{"formula": "B1 SrSe", "xc": "r2SCAN+D3", "cell volume V (Z = 4) [Å³]": 242.6}
{"formula": "Cu4P3Se4", "sg": "P-1", "xc": "r²SCAN", "cell volume V (Z = 2) [Å³]": 441.0, "volume per atom [Å³]": 20.05}
{"formula": "K2Fe2O(BO3)2", "sg": "P321", "xc": "r2SCAN+U", "cell volume V [Å³]": 571.7, "number of formula units Z": 3}
{"formula": "Pt3CoSc4", "sg": "Pmm2", "xc": "PBEsol", "cell volume V (Z = 1) [Å³]": 140.1}
{"formula": "La4SbP2O", "sg": "Cmcm", "xc": "r2SCAN+rVV10", "cell volume V [Å³]": 888.0, "number of formula units Z": 4, "volume per atom [Å³]": 27.75}
{"formula": "In6GaAs6Sb", "sg": "R3m", "xc": "PBEsol", "cell volume V (hexagonal axes) [Å³]": 1191, "number of formula units Z": 3}
{"formula": "Ga2InB2P5", "sg": "I-4m2", "xc": "PBEsol", "cell volume V [Å³]": 343.7, "number of formula units Z": 2}
{"formula": "CBrAs", "sg": "R3m", "xc": "rVV10", "cell volume V (hexagonal axes, Z = 3) [Å³]": 256.1}
{"formula": "Rh2LaSi2C", "sg": "I4/mmm", "xc": "PBEsol", "cell volume V [Å³]": 191.9, "number of formula units Z": 2, "volume per atom [Å³]": 15.99}
{"formula": "Au2NiSi", "sg": "I4/mmm", "xc": "r²SCAN", "cell volume V [Å³]": 117.4, "number of formula units Z": 2, "volume per atom [Å³]": 14.68}
{"formula": "AgSi2As3", "sg": "Cc", "xc": "r²SCAN", "cell volume V [Å³]": 533.8, "number of formula units Z": 4, "volume per atom [Å³]": 22.24}
{"formula": "Ag4Y3Ca", "sg": "P4/mmm", "xc": "r²SCAN", "cell volume V [Å³]": 192.0, "number of atoms in the cell": 8, "volume per atom [Å³]": 24.00}
{"formula": "Hg3Te2I2", "sg": "Cmm2", "xc": "r2SCAN+rVV10", "cell volume V [Å³]": 517.6, "number of atoms in the cell": 14}
{"formula": "Cr2FeS4", "sg": "C2/m", "xc": "PBEsol", "cell volume V [Å³]": 180.5, "number of formula units Z": 2, "volume per atom [Å³]": 12.90}
{"formula": "TaSrNO2", "sg": "I4cm", "xc": "PBEsol", "cell volume V [Å³]": 259.5, "number of formula units Z": 4}
{"formula": "fcc Nb", "xc": "GFN1-xTB (tight binding)", "cell volume V [Å³]": 76.54, "number of atoms in the cell": 4}
{"formula": "TiMgN2", "sg": "Pmmn", "xc": "r²SCAN", "cell volume V [Å³]": 96.35, "number of formula units Z": 2}
{"formula": "CuPdHf", "sg": "P4/nmm", "xc": "optB86b-vdW", "cell volume V [Å³]": 95.75, "number of atoms in the cell": 6}
{"formula": "MnCo3B4O12", "sg": "R-3", "xc": "PBE+U", "cell volume V (hexagonal axes) [Å³]": 534.6, "number of atoms in the cell": 60}
{"formula": "Al2Co", "sg": "Fm-3m", "xc": "EAM (force field)", "cell volume V (12 atoms) [Å³]": 201.5}
{"formula": "V2Cs4O7", "sg": "C2/m", "xc": "r²SCAN", "cell volume V (Z = 2) [Å³]": 567.3, "volume per atom [Å³]": 21.82}
{"formula": "NbCaSr2Sb3O", "sg": "Pnma", "xc": "r²SCAN", "cell volume V [Å³]": 1007, "number of atoms in the cell": 32}
{"formula": "Mg2Si", "sg": "Fm-3m", "xc": "HSEsol", "cell volume V (12 atoms) [Å³]": 251.3}
{"formula": "Cu4Pd8ScY3", "sg": "Immm", "xc": "PBEsol", "cell volume V [Å³]": 513.5, "number of atoms in the cell": 32}